DFT results

compound, space group, system, theory, remark, result
trigonal Al1 As1 Bi1 O6, P-31c, -, r2SCAN, -, DOS at the Fermi level 0.22 per eV per atom
skippenite (Bi2TeSe2), R-3m, Sn on Bi's site, r2SCAN+rVV10 with HSE06 band edges, further charges may be stable, PL band width W(300 K) for electron capture by the 0 state 0.26 eV
Gd2MnSbO7, Imma, -, r2SCAN+U, -, effective density of states at the valence band edge at 300 K 1.2e+20 per cm³; E(VB) − E(VB−1) in the spin channel of the valence-band maximum 0.32 eV; ΔE to VB top of opposite spin 1.74 eV
CuPd(110) on an AlF3(01−12) substrate, -, -, r2SCAN+rVV10 with HSE06 band edges, -, Schottky barrier height for electrons 2.21 eV
Sc3IrC4, Immm, -, r2SCAN, -, % change in a per 1% change in cell volume 0.51; per cent change in b-axis length for a unit-cell volume change of 1 per cent 0.19; percent c-axis strain at 1% volumetric strain 0.30
Na2NiAlF7, Imma, -, r2SCAN+U, -, average Bader volume of Na 8.9 Å3; average Bader volume of Ni 8.5 Å3; average Bader volume of Al 3.0 Å3; average Bader volume of F 14.3 Å3
Sr2MgPd4Zn3, P-4m2, -, r2SCAN, -, G-modulus 24.9 GPa; E-modulus 67.3 GPa; Poisson's ratio (μ) 0.35; ρ_calc 6.80 g/cm^3; bulk modulus of elasticity 75.6 GPa; universal anisotropy 0.29
HfPd2In, -, "(110) film, about 10 Å thick, with Sn for the outermost In", PBEsol, -, average nearest-neighbor distance ⟨dNN⟩ 2.727 angstrom; vertical distance between the top and bottom atoms 7.307 angstrom; distance from a substituent to the closest unsubstituted atom of the slab 2.936 angstrom